Calculated properties

compound	space group	functional	result
Na2Se5	C2/m	HSE	conventional cell volume 353.4 Å³; number of atoms in the cell 14
MnNi3	I4/mmm	SevenNet-l3i5 (machine-learned potential)	cell volume 179.4 Å³; number of atoms in the cell 16
ZrAuNi4	F-43m	GGA-PBEsol	cell volume 306.6 Å³; number of atoms in the cell 24
SrZn4	I4/mmm	r²SCAN	volume of the conventional unit cell (Z = 2) 200.1 Å³; volume per atom 20.01 Å³
Ca6Sb2ON	Fm-3m	r²SCAN	cell volume (Z = 4) 892.0 Å³
Cd2Zn2SeTe3	R3m	SevenNet-l3i5 (machine-learned potential)	cell volume (hexagonal axes) 750.2 Å³; number of formula units Z 3
fluorite-type lutetium dihydride	-	AM05	volume of the conventional unit cell (Z = 4) 122.6 Å³; volume per atom 10.22 Å³
ThFe2B2	Cmmm	r²SCAN	volume of the conventional unit cell 132.1 Å³; number of atoms in the cell 10
YScInGa	F-43m	r²SCAN	unit cell volume 362.8 Å³; number of formula units Z 4
MnSi2	I4/mcm	GGA-PBEsol	unit cell volume (12 atoms) 146.5 Å³
Sb4Se3	R-3m	r²SCAN+D4	unit-cell volume (hexagonal axes) 1203 Å³; number of formula units Z 6
Sr2GeO4 (strontium orthogermanate)	Fd-3m	r²SCAN	unit cell volume (Z = 8) 833.8 Å³
TaAgAl	I4mm	r²SCAN	unit cell volume 99.60 Å³; number of atoms in the cell 6; volume per atom 16.60 Å³
rutile MgF2	P42/mnm	GGA-PBEsol	unit cell volume 65.95 Å³; number of formula units Z 2; volume per atom 10.99 Å³
AsGaO2S	P4mm	SevenNet-l3i5+D3(BJ) (machine-learned potential)	unit cell volume 72.40 Å³; number of atoms in the cell 5; volume per atom 14.48 Å³
LiGe2N3	Cmc21	r²SCAN	volume of the unit cell 265.5 Å³; number of atoms in the cell 24; volume per atom 11.06 Å³
SnS2 (tin disulfide)	P-3m1	GGA-PBE	unit cell volume 82.92 Å³; number of formula units Z 1
PtWSe4	P312	rev-vdW-DF2	conventional cell volume (Z = 12) 1524 Å³
TiCuNi4	R3m	DFT-LDA	cell volume (hexagonal axes, 18 atoms) 200.7 Å³; volume per atom 11.15 Å³
SrMg2Cu	Cmcm	PET-MAD-S 1.6 (machine-learned potential)	unit cell volume (Z = 4) 405.4 Å³
Te2SeSO8	Cm	r²SCAN	unit-cell volume (24 atoms) 365.6 Å³; volume per atom 15.23 Å³
La5YP2S4	P1	PET-MAD-S 1.6 (machine-learned potential)	cell volume (Z = 1) 305.5 Å³
CoNbTe2	P21/c	r²SCAN+rVV10	cell volume V 365.6 Å³; number of formula units Z 4; volume per atom 22.85 Å³
K2TiF6 (potassium fluorotitanate)	P-3m1	GGA-PBEsol	cell volume V 131.1 Å³; number of formula units Z 1; volume per atom 14.56 Å³
NbVO4	P21/c	r²SCAN+U	cell volume (Z = 4) 259.9 Å³
PbSi7C8	P3m1	DFT-LDA	cell volume V (Z = 1) 176.7 Å³
MgNi6As4	P-6m2	MACE-MPA-0 (machine-learned potential)	cell volume (Z = 1) 150.0 Å³
double perovskite Ca2LuNbO6	-	r²SCAN	volume of the unit cell 255.6 Å³; number of formula units Z 2
Cu3CaTe4	P-43m	HSE	unit cell volume (Z = 1) 208.4 Å³
BaPt3Si2	P6/mmm	OFR2	conventional cell volume 110.0 Å³; number of formula units Z 1
SrRhGa2	Cmcm	r²SCAN	cell volume V (Z = 4) 340.0 Å³
InGa2P3	C2221	r²SCAN	cell volume V (Z = 4) 527.0 Å³